Calculated properties

Crystal, Space group, System, Theory, Remark, Result, measured
Sc3GaAl2N6, Cm, "+1.6% uniaxial strain along [001], other dimensions held", PBEsol, -, electron effective mass 0.74 m₀, -
Ca2In3, Fdd2, -, r2SCAN, -, 3d-projected local density of states at the Fermi level per eV per calcium atom 0.34; 5s-projected local density of states at the Fermi level per eV per indium atom 0.035; 5p-projected local density of states at the Fermi level per eV per indium atom 0.36, -
Ag2GaCrO4, P-3m1, -, HSE06, -, calculated minimum vertical gap between the valence and conduction bands 2.55 eV, -
Mg3Rh2AuIn3, P-62m, -, r2SCAN, -, Re(ε) at 633 nm -1.9; imaginary dielectric function ε2(633 nm) 16, -
Rb2Cd(SeO3)2, R-3m, In_Cd, HSE06, -, (+/−) level relative to the valence band maximum 3.96 eV; (+/−) level's depth below the conduction band minimum 1.49 eV, -
Sr2ZnScO5, Cmc2_1, -, r2SCAN, -, electric field gradient Vzz at Zn 3.28 ×10²¹ V/m²; EFG asymmetry (Zn) 0.65; magnitude of the Zn quadrupole coupling constant 9.66 MHz; Zn NQR frequency ν_NQR (highest line) 2.71 MHz; electric field gradient Vzz at Sc -3.00 ×10²¹ V/m²; EFG asymmetry (Sc) 0.58, -
Co9FeO20, P-1, -, r2SCAN+U+rVV10, -, ratio of bulk to shear moduli (K/G) 1.87; speed of sound (longitudinal) 5.17 km s⁻¹; sound velocity vT (shear mode) 2.89 km s⁻¹; average elastic wave velocity vm 3.21 km s⁻¹; Debye temperature θD 444 K; lower limit of lattice thermal conductivity 1.3 W/mK, -
Se5S3, P1, at 6 GPa, HSE06+D3, -, longest S bond length in the first coordination shell 2.269 Å; volume change -27.10 %, -
Zr4Sn, Imma, -, r2SCAN, "metallic, and in good metals electrons carry most of the heat", ratio of bulk to shear moduli (K/G) 2.59; speed of sound (longitudinal) 4.65 km s⁻¹; sound velocity vT (shear mode) 2.35 km s⁻¹; average elastic wave velocity vm 2.63 km s⁻¹; Debye temperature θD 278 K; lower limit of lattice thermal conductivity 0.66 W/mK, -
K3NbO4, Imm2, -, r2SCAN, -, lowest zone-centre optic mode frequency (negative when imaginary) -99.54 cm^-1; average electronic part of the relative permittivity 2.422; direction-averaged n(0) 1.556, -
VNiAs2, Pnma, -, r2SCAN, -, mean net atomic charge of V from Bader analysis 1.12 e; mean net atomic charge of Ni from Bader analysis 0.04 e; mean net atomic charge of As from Bader analysis -0.58 e, -
YPdSi3, P2/m, -, r2SCAN, -, D_calc 5.21 g/cm³, -
InSI, Pbca, -, HSE06, -, calculated minimum vertical gap between the valence and conduction bands 2.65 eV; D_calc 3.85 g/cm³; energy relative to the most stable decomposition products -7 meV per atom, "InSI (tetragonal): density 4.11 g/cm³ (experimental density, not X-ray)"
T-YTaO4, I4_1/a, O_i, r2SCAN with HSE06 band edges, -, unpaired electron count at charge +2 0.00; unpaired electron count at charge +1 1; unpaired electron count at charge 0 0.00; unpaired electron count at charge -2 0.00, -
NiAlCrO4, P4_122, -, r2SCAN+U, -, electric field gradient Vzz at Ni -0.32 ×10²¹ V/m²; EFG asymmetry (Ni) 0.27; magnitude of the Ni quadrupole coupling constant 1.24 MHz; Ni NQR frequency ν_NQR (highest line) 0.627 MHz; electric field gradient Vzz at Al -0.66 ×10²¹ V/m²; EFG asymmetry (Al) 0.89, -
Ag2ZnCl4, I-42m, -, HSE06, -, lowest zone-centre optic mode frequency (negative when imaginary) 32.48 cm^-1, -